According to r²SCAN+U, V$_{7}$O$_{15}$ [No. 8] has a volume of the conventional unit cell (44 atoms) of 603.2 Å³ and a volume per atom of 13.71 Å³. According to DFT (r2SCAN), Pb2HfNbSe6 [P4/mmm] has a volume of the conventional unit cell of 268.2 Å³ and a number of formula units Z of 1.